Simulation summary

At the rev-vdW-DF2 level, Hf2ZrN2 (R3m) shows a density of states within about 0.4 eV of the Fermi level of 0.414 states/eV per atom.
At the OFR2 level, CrFeCoRu (I-4m2) (1/1 SL) (remark: doubtful) shows a density of states within about 0.4 eV of the Fermi level of 1.028 states/eV per atom, a spin polarisation near the Fermi level of 2.77 % and a largest spin moment on one atom of 1.937 μB.
According to r2SCAN+SOC, Al replacing Ga (AlGa) in Y2GaSnGe (P21/m) (sublattice concentration 1/6) has a density of states within about 0.4 eV of the Fermi level of 0.478 states/eV per atom.
At the r2SCAN meta-GGA level, CuInSn (P42/mmc) shows a density of states within about 0.4 eV of the Fermi level of 0.317 states/eV per atom.
At the OFR2 level, Cu3Ag3Al2 (Pmm2) (1/1 SL) shows a density of states within about 0.4 eV of the Fermi level of 0.313 states/eV per atom.
According to DFT (PBEsol), Hf2ZrIr9 (P4/mmm) has a density of states within about 0.4 eV of the Fermi level of 0.720 states/eV per atom, a shear modulus (Hill average) of 165.4 GPa, a Young's modulus (Hill average) of 420.0 GPa, an elastic constant C11 of 442.9 GPa, an elastic constant C12 of 232.1 GPa and an elastic constant C13 of 236.1 GPa.
According to rev-vdW-DF2, Si6GeSn5 (Cm) has a density of states within about 0.4 eV of the Fermi level of 0.133 states/eV per atom.
At the OFR2 level, HfTi5Mo2Ga4 (C2/m) ((001)-plane biaxial strain: +2.4%) shows a density of states within about 0.4 eV of the Fermi level of 0.615 states/eV per atom.